DFT results

Calculations on Cd2TeI2 [I-4m2] with r2SCAN+rVV10 yield a magnetic moment of 0.00 μB/formula unit.
With PBE+D3(BJ), we obtain for VSe2 [P-3m1, #164] (remark: doubtful) a magnetic moment of 0.48 μB/formula unit.
Calculations on Na3Mg3HgPb2 [P-62m, #189] with r2SCAN meta-GGA yield a magnetic moment of 0.00 μB/formula unit.
Calculations on Ti2VSSe5 [P3m1] with MS2 (remark: another spin order may be lower) yield a magnetic moment of 1.08 μB/formula unit.
Calculations on Hf2FeSi [Pmmn, #59] with DFT (PBEsol) yield a magnetic moment of 0.17 μB/formula unit.
With r2SCAN meta-GGA, we obtain for CuV3O8 [Cm, #8] a magnetic moment of 0.00 μB/formula unit.
With r2SCAN+rVV10, we obtain for K2TeI2Cl4 [C2/m, #12] a magnetic moment of 0.00 μB/formula unit.
Calculations on La3TiAl2O9 [Cmmm] with r2SCAN meta-GGA (remark: another spin order may be lower) yield a magnetic moment of 0.98 μB/formula unit.
Calculations on cubic Sr2NiWO6 [Fm-3m, #225] with DFT (PBE) (remark: other calculations of this phase find no net moment) yield a magnetic moment of 2.0 μB/formula unit.
Calculations on Rb2MgMnF6 [P4/mmm, #123] with rSCAN (remark: not the ground state) yield a magnetic moment of 5.0 μB/formula unit.
Calculations on Ca2Co3As4 [I4/mmm, #139] with DFT (PBE) yield a magnetic moment of 0.00 μB/formula unit.
Calculations on Co3Rh [Pm-3m, #221] with SCAN yield a magnetic moment of 6.82 μB/formula unit.
Calculations on Ca2YGe2Si2 [P4_2/nmc, #137] with r2SCAN meta-GGA yield a magnetic moment of 0.4 μB/formula unit.
With r2SCAN meta-GGA, we obtain for Ti3Se2S2Br4 [P2/m, #10] a magnetic moment of 0.00 μB/formula unit.
Calculations on Fe12Ga2SiGe [I4/mmm, #139] with EV93 (remark: another spin order may be lower) yield a magnetic moment of 23.21 μB/formula unit.
Calculations on BiCu2SbS4 [P3m1, #156] with r2SCAN+D4 yield a magnetic moment of 0.00 μB/formula unit.
Calculations on Fe2Bi2Pb4O13 [Imm2] with PBE+U (remark: another spin order may be lower) yield a magnetic moment of 8.11 μB/formula unit.
With r2SCAN+U, we obtain for Ag2CuCoO4 [P2/m, #10] a magnetic moment of 0.00 μB/formula unit.
With r2SCAN+rVV10, we obtain for PdAu5Ni4 [Cmmm, #65] (remark: another spin order may be lower) a magnetic moment of 2.86 μB/formula unit.
Calculations on monoclinic Cu2GeS3 [Cc, #9] with r2SCAN+rVV10 yield a magnetic moment of 0.00 μB/formula unit.
Calculations on Mn3Fe2CoNi3 [P4mm, #99] with r2SCAN meta-GGA yield a magnetic moment of 21.50 μB/formula unit.
Calculations on fluorite-type LaH2 [Fm-3m, #225] with optB88-vdW yield a magnetic moment of 0.00 μB/formula unit.
With DFT (PBEsol), we obtain for SiS2 [P42/nmc] a magnetic moment of 0.00 μB/formula unit.
Calculations on CaFeO2Cl [Cmcm, #63] with r2SCAN+U yield a magnetic moment of 0.00 μB/formula unit.
Calculations on SiC [P-3m1, #164] with r2SCAN meta-GGA yield a magnetic moment of 0.00 μB/formula unit.
Calculations on Ca2HfN2H [P-3m1] with r2SCAN meta-GGA yield a magnetic moment of 0.00 μB/formula unit.
With r2SCAN meta-GGA, we obtain for Mg3B10 [C2/m, #12] a magnetic moment of 0.00 μB/formula unit.
With r2SCANh, we obtain for Ti12Sn3O30(NO2) [C2, #5] (remark: the magnetic order is undecided) a magnetic moment of 1.00 μB/formula unit.
With r2SCAN meta-GGA, we obtain for WRePt2 [Pmm2, #25] a magnetic moment of 0.00 μB/formula unit.
With r2SCAN meta-GGA, we obtain for Sc2ZrO2S2 [P63/mmc] a magnetic moment of 0.00 μB/formula unit.
Calculations on MnRhIr [P4/mmm, #123] with r2SCAN meta-GGA (remark: the magnetic order is undecided) yield a magnetic moment of 0.58 μB/formula unit.
Calculations on CrPd14Cu [P4/mmm] with r2SCAN meta-GGA yield a magnetic moment of 0.85 μB/formula unit.